Simulation summary

Calculations on Ca2CuZn (P4/mmm) with r2SCAN meta-GGA yield a real permittivity ε′ at 633 nm of -3.3 and an imaginary part of the dielectric function at 633 nm of 5.7.